Computed values

Within DFT-r2SCAN, SrAg6Ge2 (space group P4/mmm, #123) is found to have a net magnetic moment of 0.00 μB/formula unit.
TaW (space group Fd-3m, #227) was studied in DFT-r2SCAN, where its net magnetic moment equals 0.00 μB/formula unit.
Within r²SCAN+U, CsWF4 (space group P4/mmm, #123) is found to have a net magnetic moment of 0.00 μB/formula unit.
K2Pt2Ge (space group P-3m1, #164) was studied in optB86b-vdW, where its net magnetic moment equals 0.00 μB/formula unit.
Within DFT-r2SCAN, Ba8Ni2Cd7 (space group I4/mmm, #139) is found to have a net magnetic moment of 0.00 μB/formula unit.
Within DFT-r2SCAN, Ru3RhSi4 (space group Im-3m, #229) is found to have a net magnetic moment of 0.00 μB/formula unit.
lacunar spinel GaV4Se8 (space group F-43m, #216) was studied in DFT (LDA), where its net magnetic moment equals 0.00 μB/formula unit.
Within DFT-PBEsol, L21 CeCu2In is found to have a net magnetic moment of 0.29 μB/formula unit.
K3ScNp2O9 (space group P-3m1, #164) was studied in DFT-r2SCAN, where its net magnetic moment equals 0.00 μB/formula unit.
Co4InGe3 (space group R3) was studied in DFT-PBEsol, where its net magnetic moment equals 1.01 μB/formula unit.
Within DFT-r2SCAN, PdAuZnGa (space group P4/nmm) is found to have a net magnetic moment of 0.00 μB/formula unit.
Within DFT-r2SCAN, ZnGeSiO5 (space group Pc, #7) is found to have a net magnetic moment of 0.00 μB/formula unit.
PdSeCl (space group C2/m, #12) was studied in r²SCAN+rVV10, where its net magnetic moment equals 0.00 μB/formula unit.
Within DFT-r2SCAN, HfCr2CP (space group Cmcm, #63) is found to have a net magnetic moment of 0.69 μB/formula unit.
LiFeAs (space group P4/nmm, #129) was studied in DFT-r2SCAN, where its net magnetic moment equals 0.00 μB/formula unit.
AgReO4 (space group Cmcm, #63) was studied in DFT-r2SCAN, where its net magnetic moment equals 0.00 μB/formula unit.
NbP3O10 (space group P-1, #2) was studied in DFT-r2SCAN, where its net magnetic moment equals 0.00 μB/formula unit.
Within DFT-HSE06, VSiC2 (space group P-4m2, #115) (remark: another spin order may be lower) is found to have a net magnetic moment of 1.0 μB/formula unit.
BaFePuO6 (space group P-31c) was studied in r²SCAN+U, where its net magnetic moment equals 6.00 μB/formula unit.
BaSrLa4Re8O24 (space group Pm, #6) was studied in DFT-HSE06, where its net magnetic moment equals 0.00 μB/formula unit.
Within r²SCAN+D3, ZrTiBr4 (space group Pmn2_1, #31) is found to have a net magnetic moment of 0.00 μB/formula unit.
K2P3 (space group Fmmm, #69) was studied in r²SCAN+rVV10, where its net magnetic moment equals 0.00 μB/formula unit.
Within DFT-PBE, CdFe4P4S (space group I4/mmm, #139) (remark: another spin order may be lower) is found to have a net magnetic moment of 3.44 μB/formula unit.
Within DFT-r2SCAN, Mg2WRe2O12 (space group P2_1/c, #14) is found to have a net magnetic moment of 0.00 μB/formula unit.